DFT results

compound	space group	theory	result
La6MoO12	R-3	r2SCAN meta-GGA	Frohlich constant for electrons 10.0; ⟨ħω_LO⟩ 65 meV
GaO₃Sc	R-3	r2SCAN meta-GGA	Frohlich constant for electrons 3.23; polaron binding energy E_pol (electron) 281 meV; hole Fröhlich coupling constant 3.51; polaron binding energy for holes 306 meV
AgCuIn₂S₄	I-4	r2SCAN meta-GGA	Frohlich constant for electrons 0.204; polaron binding energy E_pol (electron) 7.2 meV; polaron-renormalized electron effective mass 0.10 m0; hole Fröhlich coupling constant 0.561; polaron binding energy for holes 20 meV; ⟨ħω_LO⟩ 35 meV
As₃Ba₃OTa	Pnma	r2SCAN+rVV10 and r2SCAN	Frohlich constant for electrons 1.68; polaron binding energy E_pol (electron) 35 meV; polaron-renormalized electron effective mass 0.97 m0; hole Fröhlich coupling constant 2.05; polaron binding energy for holes 43 meV; hole polaron effective mass 1.5 m0
CNSTl	Pbcm	r2SCAN meta-GGA	Frohlich constant for electrons 3.42; polaron binding energy E_pol (electron) 63 meV; polaron-renormalized electron effective mass 0.98 m0; hole Fröhlich coupling constant 4.33; polaron binding energy for holes 81 meV; hole polaron effective mass 2.0 m0
BaGa₂O₃S	Imm2	r2SCAN meta-GGA	Frohlich constant for electrons 2.13; polaron binding energy E_pol (electron) 85 meV; polaron-renormalized electron effective mass 0.54 m0; ⟨ħω_LO⟩ 39 meV
anti-CdCl2-type Cs₂O	-	r2SCAN+rVV10 and r2SCAN	Frohlich constant for electrons 1.71; polaron binding energy E_pol (electron) 64 meV; polaron-renormalized electron effective mass 0.51 m0; hole Fröhlich coupling constant 4.16; polaron binding energy for holes 163 meV; hole polaron effective mass 5.9 m0
MgZnGeO4	P4122	r2SCAN meta-GGA	Frohlich constant for electrons 1.30; polaron binding energy E_pol (electron) 105 meV; polaron-renormalized electron effective mass 0.40 m0; hole Fröhlich coupling constant 3.25; polaron binding energy for holes 271 meV; hole polaron effective mass 4.2 m0
CaN₂OW	P1	r2SCAN meta-GGA	Frohlich constant for electrons 1.28; polaron binding energy E_pol (electron) 90 meV; polaron-renormalized electron effective mass 0.94 m0; hole Fröhlich coupling constant 1.62; polaron binding energy for holes 115 meV; hole polaron effective mass 1.7 m0
Ba₂Ge₂O₈Ti	P4bm	r2SCAN meta-GGA	Frohlich constant for electrons 7.91; hole Fröhlich coupling constant 10.1; ⟨ħω_LO⟩ 34 meV
kesterite-type Cu₂GeSe₄Zn	-	r2SCAN meta-GGA	Frohlich constant for electrons 0.075; polaron binding energy E_pol (electron) 2.1 meV; polaron-renormalized electron effective mass 0.063 m0; hole Fröhlich coupling constant 0.184; polaron binding energy for holes 5.1 meV; ⟨ħω_LO⟩ 28 meV
ZnAlF₅·2H₂O	Imma	r2SCAN meta-GGA	Frohlich constant for electrons 4.06; polaron binding energy E_pol (electron) 239 meV; polaron-renormalized electron effective mass 1.4 m0; hole Fröhlich coupling constant 13.6; ⟨ħω_LO⟩ 56 meV
GaO₄Ta	Pnc2	r2SCAN meta-GGA	Frohlich constant for electrons 2.86; polaron binding energy E_pol (electron) 234 meV; polaron-renormalized electron effective mass 3.1 m0; hole Fröhlich coupling constant 4.51; polaron binding energy for holes 375 meV; ⟨ħω_LO⟩ 78 meV
AsCa₂PZn	Cmc2₁	r2SCAN meta-GGA	Frohlich constant for electrons 0.758; polaron binding energy E_pol (electron) 25 meV; polaron-renormalized electron effective mass 0.43 m0; hole Fröhlich coupling constant 0.730; polaron binding energy for holes 24 meV; hole polaron effective mass 0.42 m0
Ho₂O₂Se	P-3m1	r2SCAN meta-GGA	Frohlich constant for electrons 1.59; polaron binding energy E_pol (electron) 82 meV; polaron-renormalized electron effective mass 0.83 m0; hole Fröhlich coupling constant 1.92; polaron binding energy for holes 100 meV; hole polaron effective mass 1.2 m0
Au₂CaF₈	P4/mcc	r2SCAN meta-GGA	Frohlich constant for electrons 5.01; polaron binding energy E_pol (electron) 230 meV; ⟨ħω_LO⟩ 43 meV
Cu3NbTe3Se	R3m	r2SCAN+rVV10 and r2SCAN	Frohlich constant for electrons 0.109; polaron binding energy E_pol (electron) 2.3 meV; polaron-renormalized electron effective mass 1.0 m0; hole Fröhlich coupling constant 0.070; polaron binding energy for holes 1.4 meV; hole polaron effective mass 0.40 m0
SrSb2O6	P63/mcm	r2SCAN meta-GGA	Frohlich constant for electrons 2.03; polaron binding energy E_pol (electron) 120 meV; polaron-renormalized electron effective mass 0.64 m0; hole Fröhlich coupling constant 4.44; polaron binding energy for holes 278 meV; ⟨ħω_LO⟩ 58 meV
T2-MgAl2C2	P-3m1	r2SCAN meta-GGA	Frohlich constant for electrons 0.745; polaron binding energy E_pol (electron) 55 meV; polaron-renormalized electron effective mass 0.43 m0; hole Fröhlich coupling constant 1.09; polaron binding energy for holes 81 meV; hole polaron effective mass 0.85 m0
Cd₂SeTe₃Zn₂	C2	r2SCAN+rVV10 and r2SCAN	Frohlich constant for electrons 0.297; polaron binding energy E_pol (electron) 7.0 meV; polaron-renormalized electron effective mass 0.11 m0; hole Fröhlich coupling constant 0.592; polaron binding energy for holes 14 meV; ⟨ħω_LO⟩ 24 meV
wurtzite GaAs	P63mc	r2SCAN meta-GGA	Frohlich constant for electrons 0.060; polaron binding energy E_pol (electron) 2.1 meV; polaron-renormalized electron effective mass 0.057 m0; hole Fröhlich coupling constant 0.158; polaron binding energy for holes 5.6 meV; hole polaron effective mass 0.51 m0